First-principles data

Calculations on Mo3S7TaTe (P3m1, no. 156) with r2SCAN+D3(BJ) yield a volume of the unit cell of 228.1 Å³ and a number of formula units Z of 1.

With r2SCAN+rVV10, we obtain for Pd3S4Y (Pm-3n, no. 223) a volume of the unit cell of 293.6 Å³ and a number of formula units Z of 2.

Calculations on C2N2Ti5Zr (C2, no. 5) with DFT-PBEsol yield a volume of the unit cell of 237.0 Å³, a number of formula units Z of 2 and a volume per atom of 11.85 Å³.

Calculations on ScNiCu (Imma) with DFT (r2SCAN) yield a volume of the unit cell of 168.3 Å³, a number of atoms in the cell of 12 and a volume per atom of 14.02 Å³.